compound, symmetry, system, theory, volume [Å³/atom]
Al₂GaPAs₂, "I4̄m2, No. 119", [001] axis strained uniaxially by +1%, r²SCAN, 22.1
Al₂La₄Ca, "R3̄m, No. 166", -, r²SCAN, 31.8